Computed values

Task: estimate the HSE06 hybrid DFT result for VPd₂Cu (P4/mmm, no. 123).
Answer: density of electronic states g(E) within roughly 0.2 eV on either side of the Fermi level 0.521 states/eV per atom and average Fermi velocity 6.320 10⁵ m/s

Q: What does r²SCAN+rVV10 give for Hg3TeCl4 (Pbca)?
A: The E_hull is 0.0 meV per atom, the crystal binding energy relative to isolated atoms is 1.99 eV per atom, the mass density is 6.61 g/cm³ and the formation enthalpy with spin-orbit coupling is -0.734 eV per atom.
As measured, Hg3TeCl4 (orthorhombic) has a density of 6.52 g/cm³.

Task: estimate the r2SCAN meta-GGA result for Au₂In₂Sb (P3̄m1, no. 164).
Answer: lowest q = 0 optical phonon frequency ν_opt (minus sign if imaginary) 47.81 cm-1

Task: estimate the r²SCAN+rVV10 with HSE06 band edges result for F_{Se} in ordered ZnTe₀.₅Se₀.₅ (P3m1, no. 156).
Answer: (+/-) thermodynamic transition level above the valence band edge 1.16 eV and (+/-) thermodynamic transition level below the conduction band edge 0.34 eV

Task: estimate the r²SCAN + SOC result for holes in Bi2AsS2 (C2/m) (remark: The undoped crystal's own electrons and holes change the coefficient by 10 μV/K or more up to 10¹⁹ per cm³ at 300 K, up to 10¹⁹ at 600 K and up to 10²⁰ at 900 K, and the second set's often at heavier doping and lower temperature too. Those values, of which some even have their sign reversed, hang on the gap, and on giving electrons and holes the same relaxation time. r2SCAN usually makes a gap too narrow. HSE06 gives these bands a gap of 0.12 eV).
Answer: S at carrier concentration 1e+18 cm⁻³ and T = 600 K -28 uV/K, S at carrier concentration 1e+19 cm⁻³ and T = 600 K 23 uV/K and S at carrier concentration 1e+20 cm⁻³ and T = 600 K 92 uV/K

Q: What does r2SCAN meta-GGA give for Ti₂GaSi₃ (Amm2, no. 38)?
A: The elastic constant C44 is 113 GPa, the elastic constant C55 is 115 GPa and the elastic constant C66 is 145 GPa.

Q: What does HSE06 hybrid DFT give for CsSbPoO₆ (Imma, no. 74)?
A: The calculated minimum direct band gap is 1.32 eV, the calculated electronic band gap E_g with SOC included is 1.20 eV and the calculated spin-orbit-corrected direct band-gap energy is 1.36 eV.

Task: estimate the r²SCAN+rVV10 with HSE06 band edges result for Prᵢ in CsPrS₂ (R3̄m, no. 166) (under the most favorable growth conditions for the defect).
Answer: energy of defect formation with the Fermi level at the gap centre 0.88 eV

Q: What does r2SCAN meta-GGA give for Cs₃KPb₂F₉ (P3̄m1, no. 164)?
A: The shortest Pb–F distance is 2.25 Å, the shortest K–F distance is 2.55 Å and the shortest Cs–F distance is 3.24 Å.

Q: What does r²SCAN+U give for V_{Ni} (q = 0) in Ni₃(O₂)₄ (R3̄, no. 148) (under nickel-rich conditions)?
A: The formation energy before geometry optimization is 3.33 eV and the ΔM_tot is 3.2 μ_B.

Q: What does r2SCAN meta-GGA give for Zr6AuIn (Pm-3)?
A: The orbital-resolved DOS at E_F for Zr 4d (eV⁻¹ per Zr atom) is 1.02, the orbital-resolved DOS at E_F for Au 5d (eV⁻¹ per Au atom) is 0.088, the orbital-resolved DOS at E_F for In 5s (eV⁻¹ per In atom) is 0.039 and the orbital-resolved DOS at E_F for In 5p (eV⁻¹ per In atom) is 0.16.

Q: What does r2SCAN meta-GGA give for 4H-SiC (P6₃mc, no. 186)?
A: The lowest q = 0 optical phonon frequency ν_opt (minus sign if imaginary) is 200.3 cm-1, the directionally averaged lattice thermal conductivity κ_L at 300 K is 403.4 W m⁻¹ K⁻¹, the κ_L (⊥ c, 300 K) is 433.3 W m⁻¹ K⁻¹, the c-axis lattice thermal conductivity at 300 K is 343.5 W m⁻¹ K⁻¹ and the mean phonon thermal conductivity κ_ph at 300 K, excluding phonon-isotope scattering is 455.3 W m⁻¹ K⁻¹.
In the lab, it shows a thermal conductivity of 4.9 W/(cm K), or 490 W/(m K) (4H, 298 K, high purity), a thermal conductivity of 4.8 W/(cm K) (4H, single crystal, 5e+15 carriers per cm³, in the basal plane, 298 K, n-type, steady-state temperature difference) and a thermal conductivity of 345 W/(m K) (4H, single crystal, along c, 300 K, semi-insulating).

Q: What does MACE-MPA-0 (machine-learned potential) give for Pt₂SnPb (P6̄m2, no. 187)?
A: The average volume per atom is 21.9 Å³ per atom.

Task: estimate the DFT (PBEsol) result for Zr₂MoAg (P4/mmm, no. 123).
Answer: ΔE_f -0.12 eV per atom

Task: estimate the HSE06 hybrid DFT result for MnSn₃O₈ (R3̄m, no. 166) (at the lattice parameters of MnPt₃O₈).
Answer: largest atomic spin magnetic moment 3.088 μ_B and median optical transition energy 8.437 eV

Task: estimate the r2SCAN meta-GGA result for Ti₅Ge₄ (Pnma, no. 62) (600 K) (remark: metallic, and in good metals electrons carry most of the heat; by PBEsol, their part is 6.9 W/(m K) at 300 K; the lattice part leaves out scattering by electrons, so may be too high).
Answer: κ_L ∥ a (within one 100 nm grain) 2.5 W m⁻¹ K⁻¹, lattice contribution to the thermal conductivity along b within one grain of size 100 nm 2.0 W m⁻¹ K⁻¹ and intragrain lattice thermal conductivity along c for a grain size of 100 nm 2.3 W m⁻¹ K⁻¹